BaGaAsF (P4/nmm) / DFT (r2SCAN) / ρλ figure of merit along the worst transport axis: 740 ×10⁻¹⁶ Ω m²
Ca3Pd12Bi (P4/mmm) / DFT (r2SCAN) / L* value: 79 / CIELAB a*: 0.00 / CIELAB b*: 4 / C* (CIELAB color): 4